* cesium copper iron fluoride (Cs2Cu3FeF12) (space group C2/m): r2SCAN+U shortest Cu–F bond length 1.90 Å, shortest Fe–F bond length 1.90 Å, shortest Cs–F bond length 3.01 Å
* intermetallic SrIn2 (space group P63/mmc): r2SCAN meta-GGA bulk elastic modulus 40 GPa
* hafnium oxide (Hf3O) (space group R-3c): r2SCAN meta-GGA V_zz at the Hf nucleus -7.49 ×10²¹ V/m², electric field gradient asymmetry η at the hafnium nucleus 0.62, absolute value of the nuclear quadrupole coupling constant of hafnium 610 MHz, highest pure quadrupole resonance frequency of hafnium 125 MHz, V_zz at the O nucleus -0.16 ×10²¹ V/m², electric field gradient asymmetry η at the oxygen nucleus 0.00
* intermetallic ZrFe4Ag (space group F-43m): r2SCAN meta-GGA unscreened free-carrier plasma energy ħω_p 3.18 eV, lowest plasmon energy ħω_pl 13.15 eV, −ε′/ε″ (633 nm) 0.23, solar-weighted absorptance of an optically thick sample 38 %, daylight transmission at 10 nm thickness 22 %, average interband ε₂ between 800 and 2500 nm 56
* C22H22N2O6 (space group P-1): r2SCAN+rVV10 mean atomic volume 8.9 A^3/atom
* LaN (100) (Fm-3m) with an Au (100) (Fm-3m) overlayer: r2SCAN+rVV10 shortest distance across the interface 2.18 Å, interface dipole potential 2.64 eV
* beryllium selenide (space group P-3m1): r2SCAN+rVV10 V_zz at the Be nucleus 0.10 ×10²¹ V/m², electric field gradient asymmetry η at the beryllium nucleus 0.00, absolute value of the nuclear quadrupole coupling constant of beryllium 0.127 MHz, highest pure quadrupole resonance frequency of beryllium 0.064 MHz, V_zz at the Se nucleus 0.56 ×10²¹ V/m², electric field gradient asymmetry η at the selenium nucleus 0.00
* cubic germanium selenide, CB electrons: r2SCAN+SOC (remark: The undoped crystal's own electrons and holes change the coefficient by 10 μV/K or more up to 10¹⁹ per cm³ at 300 K, up to 10¹⁹ at 600 K and up to 10²⁰ at 900 K, and the second set's often at heavier doping and lower temperature too. Those values, of which some even have their sign reversed, hang on the gap, and on giving electrons and holes the same relaxation time. r2SCAN usually makes a gap too narrow. HSE06 gives these bands a gap of 0.14 eV) Seebeck coefficient at 900 K and a carrier concentration of 1e+18 cm⁻³ 23 μV K⁻¹, Seebeck coefficient at 900 K and a carrier concentration of 1e+19 cm⁻³ -30 μV K⁻¹, Seebeck coefficient at 900 K and a carrier concentration of 1e+20 cm⁻³ -239 μV K⁻¹, Seebeck coefficient at 900 K and a carrier concentration of 1e+21 cm⁻³ -168 μV K⁻¹